zirconium silicon telluride (P4/nmm)
functional: r²SCAN+rVV10
remark: doubtful: it relaxed to a cell whose proportions differ from the given one's by over 8%
conventional cell volume (6 atoms): 134.7 Å³

NbS3SeW (P3m1)
functional: GFN1-xTB (tight binding)
conventional cell volume (Z = 1): 102.2 Å³

Au3InSn4Sr2 (P-4m2)
functional: DFT (r2SCAN)
conventional cell volume: 257.7 Å³
number of formula units Z: 1

antimony monohydride (Ama2)
functional: HSE06+D3(BJ)
conventional cell volume (Z = 4): 147.6 Å³
volume per atom: 18.45 Å³

Br6Ge2Mg (P-3m1)
functional: vdW-DF
conventional cell volume (Z = 1): 278.0 Å³

CdCsInTe3 (C2/c)
functional: vdW-DF-cx
conventional cell volume (Z = 16): 3823 Å³

As2CaGe2 (R-3m)
functional: DFT (r2SCAN)
conventional cell volume (hexagonal axes, Z = 3): 338.1 Å³
volume per atom: 22.54 Å³

Co2MgTa (P4/mmm)
functional: DFT (r2SCAN)
conventional cell volume (Z = 1): 58.24 Å³

CdLi2Si (F-43m)
functional: DFT (r2SCAN)
conventional cell volume: 254.6 Å³
number of formula units Z: 4

GeSi3Zr2 (C2)
functional: PET-OMat-S (machine-learned potential)
conventional cell volume: 205.9 Å³
number of atoms in the cell: 12
volume per atom: 17.16 Å³

Nb5Pt2Ta3 (Amm2)
functional: BEEF-vdW
conventional cell volume: 353.8 Å³
number of atoms in the cell: 20

Mo3TaW2 (P4/mmm)
functional: MS-B86bl
conventional cell volume (6 atoms): 95.66 Å³

Ag2BrCl2Cs (Cmcm)
functional: DFT (r2SCAN)
conventional cell volume (24 atoms): 766.5 Å³

Sr4MnSnO8 (P4/mmm)
functional: r²SCAN+U
conventional cell volume (Z = 1): 194.3 Å³

HfO2 (P42/nmc)
functional: MACE-MPA-0 (machine-learned potential)
conventional cell volume: 67.51 Å³
number of formula units Z: 2

PrAgO2 (R-3m)
functional: r²SCAN+rVV10
conventional cell volume (hexagonal axes, 12 atoms): 225.6 Å³
volume per atom: 18.80 Å³

MoO5Tc (C2/c)
functional: DFT (r2SCAN)
conventional cell volume: 411.3 Å³
number of atoms in the cell: 28

Al3Cu4GaY2 (P-4m2)
functional: DFT (r2SCAN)
conventional cell volume: 170.1 Å³
number of formula units Z: 1
volume per atom: 17.01 Å³

GeMg4O8Si (F-43m)
functional: MACE-MPA-0 (machine-learned potential)
conventional cell volume: 568.1 Å³
number of atoms in the cell: 56
volume per atom: 10.14 Å³

GaGeHSr (P3m1)
functional: MS2
conventional cell volume (4 atoms): 76.51 Å³

F7In2K (Cmmm)
functional: DFT (r2SCAN)
conventional cell volume (20 atoms): 271.6 Å³

S3Se5Sn3Zr (Cm)
functional: rev-vdW-DF2
conventional cell volume: 600.7 Å³
number of formula units Z: 2

ReSn4 (I4/mmm)
functional: DFT (r2SCAN)
conventional cell volume (10 atoms): 249.5 Å³

Cs2FeCrBr6 (Cc)
functional: r²SCAN+U+rVV10
conventional cell volume: 1240 Å³
number of atoms in the cell: 40

Ti2VO5 (C2/c)
functional: DFT (r2SCAN)
conventional cell volume: 337.3 Å³
number of formula units Z: 4

Ga2IrRuY (I-4m2)
functional: r²SCAN+SOC
conventional cell volume: 178.0 Å³
number of atoms in the cell: 10

Ga3Mg4Pt2 (C2/m)
functional: DFT (r2SCAN)
conventional cell volume (18 atoms): 319.6 Å³
volume per atom: 17.76 Å³

BaSc2SrTe6 (Cm)
functional: DFT-PBEsol
conventional cell volume (20 atoms): 712.7 Å³

WS3 (P-421m)
functional: PET-MAD-S 1.6 (machine-learned potential)
remark: doubtful
conventional cell volume (16 atoms): 533.4 Å³

AlIn3P4 (Pmm2)
functional: SCAN+rVV10
conventional cell volume: 191.7 Å³
number of formula units Z: 1

CsI4K2Rb (P2/m)
functional: BEEF-vdW
conventional cell volume: 421.8 Å³
number of atoms in the cell: 8

AsSc4Te3 (Cmmm)
functional: DFT (LDA)
conventional cell volume: 362.4 Å³
number of atoms in the cell: 16